- trigonal La6MgGe2Se14 [P3, trigonal]: r2SCAN+rVV10 and r2SCAN (remark: signs depend on the cell's orientation) piezoelectric strain coefficient (d11) 0.1 pC/N, piezoelectric strain coefficient (d14) 0.6 pC/N, piezoelectric strain coefficient (d15) 5.9 pC/N, piezoelectric strain coefficient (d22) -0.5 pC/N, piezoelectric strain coefficient (d31) 8.6 pC/N, piezoelectric strain coefficient (d33) -15.4 pC/N
- monoclinic MgNb3O8 [Cm, monoclinic]: PBEsol+U (remark: signs depend on the cell's orientation) piezoelectric strain coefficient (d31) 1.0 pC/N, piezoelectric strain coefficient (d32) -1.3 pC/N, piezoelectric strain coefficient (d33) -0.6 pC/N, piezoelectric strain coefficient (d35) -3.0 pC/N
- orthorhombic La2Ti2O7 (lanthanum dititanate) [Cmc2_1, orthorhombic]: DFT (r2SCAN) (remark: signs depend on the cell's orientation) piezoelectric strain coefficient (d15) -12.6 pC/N, piezoelectric strain coefficient (d24) 13.7 pC/N, piezoelectric strain coefficient (d31) 20.6 pC/N, piezoelectric strain coefficient (d32) -1.4 pC/N, piezoelectric strain coefficient (d33) -43.8 pC/N
- trigonal BaRhSbO6 [P312, trigonal]: r2SCAN and HSE06 (remark: signs depend on the cell's orientation) piezoelectric strain coefficient (d14) 3.5 pC/N, piezoelectric strain coefficient (d22) -3.1 pC/N
- monoclinic MnAl2Se2S2 [C2, monoclinic]: r2SCAN and HSE06 (remark: signs depend on the cell's orientation) piezoelectric strain coefficient (d14) -0.4 pC/N, piezoelectric strain coefficient (d16) -3.4 pC/N, piezoelectric strain coefficient (d21) -4.2 pC/N, piezoelectric strain coefficient (d22) 1.6 pC/N, piezoelectric strain coefficient (d23) 2.4 pC/N, piezoelectric strain coefficient (d25) -3.2 pC/N
- monoclinic Zn(IO3)2 (zinc iodate) [P2_1, monoclinic]: DFT (r2SCAN) (remark: signs depend on the cell's orientation) piezoelectric strain coefficient (d14) -2.1 pC/N, piezoelectric strain coefficient (d16) -40.7 pC/N, piezoelectric strain coefficient (d21) 1.6 pC/N, piezoelectric strain coefficient (d22) -43.7 pC/N, piezoelectric strain coefficient (d23) 4.7 pC/N, piezoelectric strain coefficient (d25) -3.9 pC/N
- monoclinic MgCdTe2 [Cm, monoclinic]: r2SCAN+rVV10 and r2SCAN (remark: signs depend on the cell's orientation) piezoelectric strain coefficient (d31) -1.4 pC/N, piezoelectric strain coefficient (d32) 3.4 pC/N, piezoelectric strain coefficient (d33) -2.1 pC/N, piezoelectric strain coefficient (d35) 3.9 pC/N
- orthorhombic La2Al2GeS8 [Cmc2_1, orthorhombic]: DFT (r2SCAN) (remark: signs depend on the cell's orientation) piezoelectric strain coefficient (d15) 0.9 pC/N, piezoelectric strain coefficient (d24) 10.9 pC/N, piezoelectric strain coefficient (d31) -2.9 pC/N, piezoelectric strain coefficient (d32) -1.6 pC/N, piezoelectric strain coefficient (d33) 13.4 pC/N
- triclinic CeHf7O16 [P1, triclinic]: DFT (r2SCAN) (remark: signs depend on the cell's orientation) piezoelectric strain coefficient (d21) -2.2 pC/N, piezoelectric strain coefficient (d22) -0.5 pC/N, piezoelectric strain coefficient (d23) -3.8 pC/N, piezoelectric strain coefficient (d24) 1.6 pC/N, piezoelectric strain coefficient (d25) 1.4 pC/N, piezoelectric strain coefficient (d26) 0.6 pC/N